Simulation summary

1. SrMg2N2 (space group P-3m1), (0001)-plane biaxial strain: +0.8%: DFT (PBEsol) strain along the (0001) plane normal -0.458 %
2. wurtzite boron phosphide, (0001)-plane biaxial strain: -1%: DFT (PBEsol) strain along the (0001) plane normal 0.128 %
3. aluminum nitride, (0001)-plane biaxial strain: +1%: DFT (PBEsol) strain along the (0001) plane normal -0.635 %
4. sodium indate (space group R-3m), (0001)-plane biaxial strain: +3.6%: DFT (PBEsol) strain along the (0001) plane normal -2.272 %
5. LiCa3MgB3N6 (space group R-3m), (0001)-plane biaxial strain: +3.6%: DFT (r2SCAN) strain along the (0001) plane normal -2.003 %
6. GaBP2 (space group R3m), +3% biaxial strain in the (0001) plane: PBE+D3(BJ) strain along the (0001) plane normal -0.953 %
7. Ga7Te10 (space group R32), +2% biaxial strain in the (0001) plane: DFT (PBE) strain along the (0001) plane normal -0.591 %
8. BaHgO2 (space group R-3m), (0001)-plane biaxial strain: -1%: DFT (r2SCAN) strain along the (0001) plane normal 0.652 %
9. zinc oxide, (0001)-plane biaxial strain: +3.6%: DFT (PBEsol) strain along the (0001) plane normal -4.053 %
10. Ti2Ga (space group P63/mmc), (0001)-plane biaxial strain: -1.5%: DFT (PBEsol) strain along the (0001) plane normal 0.862 %
11. InAlN2 (space group R-3m), +1% biaxial strain in the (0001) plane: DFT (PBEsol) strain along the (0001) plane normal -0.397 %
12. Ba2N (space group R-3m), -1.2% biaxial strain in the (0001) plane: DFT (r2SCAN) strain along the (0001) plane normal 0.337 %
13. TiSiC2 (space group R3m), -1% biaxial strain in the (0001) plane: DFT (PBEsol) strain along the (0001) plane normal 0.551 %
14. delta′-niobium nitride, (0001)-plane biaxial strain: -2%: DFT (PBEsol) strain along the (0001) plane normal 1.084 %
15. NaTlO2 (space group R-3m), -3% biaxial strain in the (0001) plane: DFT (PBEsol) strain along the (0001) plane normal 2.311 %
16. InAlO3 (space group R3m), (0001)-plane biaxial strain: -2.4%: DFT (PBEsol) strain along the (0001) plane normal 1.919 %